Calculated properties

[DFT (r2SCAN)] Au2AlBi (R-3m): ε_1 at 633 nm = -16, imaginary relative permittivity (2nk) at 633 nm = 24
[DFT (r2SCAN)] CaLuNi2Al4 (Amm2): ε_1 at 633 nm = -0.34, imaginary relative permittivity (2nk) at 633 nm = 17
[DFT (r2SCAN)] Sc5NS4 (I4/mmm): ε_1 at 633 nm = -3.3, imaginary relative permittivity (2nk) at 633 nm = 5.5
[DFT (r2SCAN)] Y5Ag4Au (P4/mmm): ε_1 at 633 nm = -3.8, imaginary relative permittivity (2nk) at 633 nm = 6.0
[DFT (r2SCAN)] Y2Pd3ZnGa4 (P-4m2): ε_1 at 633 nm = -10, imaginary relative permittivity (2nk) at 633 nm = 10
[DFT (r2SCAN)] PaN (Fm-3m): ε_1 at 633 nm = -6.9, imaginary relative permittivity (2nk) at 633 nm = 15
[DFT (r2SCAN)] Ti5Ru (P6_3/mmc): ε_1 at 633 nm = -2.1, imaginary relative permittivity (2nk) at 633 nm = 20
[DFT (r2SCAN)] Sr3Au2 (P4/mbm): ε_1 at 633 nm = -10, imaginary relative permittivity (2nk) at 633 nm = 8.5
[DFT (r2SCAN)] Sr2Zn3Al2 (C2/m): ε_1 at 633 nm = -6.7, imaginary relative permittivity (2nk) at 633 nm = 23
[DFT (r2SCAN)] BaAu4As3 (P4/mmm): ε_1 at 633 nm = 1.7, imaginary relative permittivity (2nk) at 633 nm = 20
[DFT (r2SCAN)] Ca2Y2Au3 (R-3m): ε_1 at 633 nm = -9.6, imaginary relative permittivity (2nk) at 633 nm = 7.5
[DFT (r2SCAN)] Sr2ScNi3As4 (P-4m2): ε_1 at 633 nm = 4.0, imaginary relative permittivity (2nk) at 633 nm = 11
[r2SCAN+rVV10] NiZrTe2 (Cmce): ε_1 at 633 nm = 5.0, imaginary relative permittivity (2nk) at 633 nm = 11
[DFT (r2SCAN)] Hf5AgSn3 (P6_3/mcm): imaginary relative permittivity (2nk) at 633 nm = 18
[DFT (r2SCAN)] Sc3Rh4Ga (R-3m): ε_1 at 633 nm = -2.6, imaginary relative permittivity (2nk) at 633 nm = 13
[DFT (r2SCAN)] PaPt6In (P4/mmm): ε_1 at 633 nm = 13, imaginary relative permittivity (2nk) at 633 nm = 32
[DFT (r2SCAN)] MgAu4ZnAl2 (R-3m): ε_1 at 633 nm = -22, imaginary relative permittivity (2nk) at 633 nm = 25
[DFT (r2SCAN)] Sr2RuPdN (P4/mmm): ε_1 at 633 nm = -3.9, imaginary relative permittivity (2nk) at 633 nm = 7.8
[DFT (r2SCAN)] YMg3Pd2 (Immm): ε_1 at 633 nm = -11, imaginary relative permittivity (2nk) at 633 nm = 14
[DFT (r2SCAN)] ScPdGa2 (Pnma): ε_1 at 633 nm = 4.2, imaginary relative permittivity (2nk) at 633 nm = 27
[DFT (r2SCAN)] Tm4Ni13C4 (Cmmm): ε_1 at 633 nm = -0.81, imaginary relative permittivity (2nk) at 633 nm = 19
[DFT (r2SCAN)] Pt5Si (C2/m): ε_1 at 633 nm = -10, imaginary relative permittivity (2nk) at 633 nm = 24
[DFT (r2SCAN)] Tb4Rh7Sb6 (Im-3m): ε_1 at 633 nm = -0.78, imaginary relative permittivity (2nk) at 633 nm = 20
[DFT (r2SCAN)] Ca3Pt4Ga4 (I-43m): ε_1 at 633 nm = -5.5, imaginary relative permittivity (2nk) at 633 nm = 12
[DFT (r2SCAN)] VFe4Pd (F-43m): ε_1 at 633 nm = -0.24, imaginary relative permittivity (2nk) at 633 nm = 25
[DFT (r2SCAN)] LaNiCuGa2 (P4/nmm): ε_1 at 633 nm = -6.3, imaginary relative permittivity (2nk) at 633 nm = 16
[DFT (r2SCAN)] Mg5Ga2Al (P63/mmc): ε_1 at 633 nm = -13, imaginary relative permittivity (2nk) at 633 nm = 49
[DFT (r2SCAN)] Ba3Rh4Si16 (I4/mmm): ε_1 at 633 nm = -1.1, imaginary relative permittivity (2nk) at 633 nm = 17
[DFT (r2SCAN)] BaAu2Zn2In (P-3m1): ε_1 at 633 nm = -2.3, imaginary relative permittivity (2nk) at 633 nm = 19
[DFT (r2SCAN)] Ta2NiB2 (Immm): ε_1 at 633 nm = 2.6, imaginary relative permittivity (2nk) at 633 nm = 18
[DFT (r2SCAN)] Mg6Pt2Au (P-3m1): ε_1 at 633 nm = -16, imaginary relative permittivity (2nk) at 633 nm = 15
[DFT (r2SCAN)] barium diazenide (I4/mmm): ε_1 at 633 nm = -6.2, imaginary relative permittivity (2nk) at 633 nm = 7.5